r²SCAN+U predicts that Mo₂Ba₄O₇ (C2/m, no. 12) has a total magnetic moment of 0.00 μB/formula unit.